First-principles data

La2PtAs2 in P63/mmc was studied in r²SCAN+rVV10, where its E_f equals -1.60 eV atom⁻¹.

zinc aluminum selenide (Zn3Al2Se6) in R3, no. 146 was studied in SevenNet-0 (machine-learned potential), where its E_f equals -0.78 eV atom⁻¹.